Within RPBE, TiP in P63/mmc is found to have a volume of the unit cell of 127.2 Å³ and a number of atoms in the cell of 8.
Within PBEsol, Cr3WSb8 in P422 is found to have a volume of the unit cell (Z = 1) of 239.3 Å³.